DFT results

## tetragonal NdPt₃Si (P4mm)
r2SCAN results
remark: 4f moments left out
magnetic moment: 0.00 μB per formula unit